With DFT-PBEsol, we obtain for CsCl-type LuCd in Pm-3m a unit cell volume (Z = 1) of 47.00 Å³.

With MACE-MPA-0 (machine-learned potential), we obtain for trigonal Li2BaO2 in P-3m1 a unit cell volume (5 atoms) of 70.46 Å³ and a volume per atom of 14.09 Å³.

Calculations on tetragonal Li2ZnSiTe4 in I-42m with HSE06+D3 yield a unit cell volume (16 atoms) of 430.4 Å³.

With DFT-PBEsol, we obtain for MgAl3Si8 in R-3m a unit cell volume (hexagonal axes) of 635.9 Å³ and a number of formula units Z of 3.